Computed values

Within DFT-r2SCAN, Fe6CoGe (space group I4/mmm) is found to have a unit-cell volume of 191.5 Å³ and a number of atoms in the cell of 16.